Simulation summary

| Formula | Space group | Functional | Result |
|---|---|---|---|
| CsMn6Ir4As2 | I4/mmm | r²SCAN | bulk elastic modulus 74 GPa |
| Sc8As3PTe4 | R-3m | r²SCAN | ħω_p (intraband, unscreened) 3.53 eV; lowest unscreened intraband plasma energy over electric-field directions 2.37 eV; lowest plasmon frequency 17.08 eV; opaque-surface solar absorptance α_sol 61 %; fraction of daylight transmitted by a 10-nm-thick film 45 %; spectral width of the hyperbolic regime 0.36 eV |
| YbGa6 | P4/nbm | r²SCAN | intraband plasma frequency 4.45 eV; RMS Fermi velocity 6.55 ×10⁵ m/s; resistivity–mean free path product (ρλ) 17.2 ×10⁻¹⁶ Ω m²; minimum plasma energy ħω_p 2.90 eV; ωp,max 5.05 eV; figure of merit ρλ along the optimal transport axis 13.6 ×10⁻¹⁶ Ω m² |
| CuGaW2O8 | C2/c | r²SCAN | absolute value of eQV_zz/h at the gallium nucleus 9.72 MHz; frequency of the uppermost Ga NQR line 4.92 MHz; EFG tensor eigenvalue Vzz for W 19.4 ×10²¹ V/m²; EFG asymmetry (W) 0.21 |